Calculated properties

Formula	Symmetry	Method	Result
MoW7	P4/mmm	EAM (force field)	unit cell volume 127.0 Å³; number of formula units Z 1; volume per atom 15.87 Å³
SrLa2HfO6	R-3	r2SCAN	unit cell volume (hexagonal axes) 473.9 Å³; number of atoms in the cell 30